First-principles data

crystal  space group  theory  result
Bi2 Ni1 Y6  No. 189  r²SCAN+rVV10  local magnetic moment on Ni 0.23 μ_B; local magnetic moment on Bi -0.03 μ_B
Ca1 Cu3 Ga2 O12 Ru2  No. 12  r²SCAN+U  local magnetic moment on Ru 1.41 μ_B
Br6 Cs2 Cu1 Pu1  No. 12  r²SCAN+rVV10  local magnetic moment on Pu 4.79 μ_B
VCo2Pt6  C2/m  DFT-r2SCAN  local magnetic moment on V -1.37 μ_B; local magnetic moment on Co 2.11 μ_B
Sc5Ge2Bi  I4/mcm  DFT-r2SCAN  local magnetic moment on Ge -0.04 μ_B; local magnetic moment on Bi -0.05 μ_B
Cu1 Mg1 Rh14  No. 123  DFT-r2SCAN  local magnetic moment on Cu 0.06 μ_B
Eu1 F6 Li1 V1  No. 15  r²SCAN+U  local magnetic moment on Eu 6.44 μ_B; local magnetic moment on V 1.82 μ_B
Heusler Ni2MnSn  -  DFT-r2SCAN  local magnetic moment on Ni 0.29 μ_B; local magnetic moment on Mn 3.84 μ_B
LiPuHfS4  Imma  DFT-r2SCAN  local magnetic moment on Pu 4.68 μ_B; local magnetic moment on Hf 0.03 μ_B
Bi1 Br6 Cu2  No. 12  r²SCAN+rVV10  local magnetic moment on Cu 0.31 μ_B
Mn2 Ni1 Se4  No. 227  DFT-r2SCAN  local magnetic moment on Ni -1.08 μ_B; local magnetic moment on Mn 3.78 μ_B; local magnetic moment on Se -0.14 μ_B
Ag1 Ba6 In2 N1  No. 14  DFT-r2SCAN  local magnetic moment on In 0.36 μ_B